Calculated properties

crystal, space group, functional, result
Cs2MgSn3Se8, P212121, rVV10, unit-cell volume 1893 Å³; number of formula units Z 4
As1 Ba1 Sb2 Sr1, Fmmm, GGA-PBE, volume of the unit cell 1334 Å³; number of formula units Z 8
MnHfTa2O6, Imm2, r2SCAN+U, cell volume 479.2 Å³; number of atoms in the cell 40
Cd1 Cu2 Si1 Te4, C2, r²SCAN, cell volume (16 atoms) 449.9 Å³
titanium(IV) oxide-II, Pbcn, MACE-MPA-0 (machine-learned potential), volume of the conventional unit cell 126.9 Å³; number of atoms in the cell 12; volume per atom 10.57 Å³
Si2Ge5C, P-42m, r²SCAN, conventional cell volume 153.3 Å³; number of formula units Z 1
Ga2 Se1 Te2, Cc, r²SCAN, volume of the unit cell (Z = 4) 601.7 Å³
Er1 O4 Ru1, P1̄, r²SCAN, volume of the unit cell (Z = 4) 281.3 Å³
Ag2 Al5, R3̄m, GGA-PBEsol, "cell volume V (hexagonal axes, 21 atoms) 341.3 Å³; volume per atom 16.25 Å³"
Co1 Ni1 Ta1, Cmcm, MACE-MPA-0 (machine-learned potential), conventional cell volume 157.4 Å³; number of formula units Z 4
MoTi2N3, I4/mmm, GGA-PBEsol, unit cell volume (Z = 2) 113.8 Å³
Mo1 Ta1 Ti1 W1, P4mm, PET-OMat-S (machine-learned potential), volume of the unit cell (4 atoms) 65.88 Å³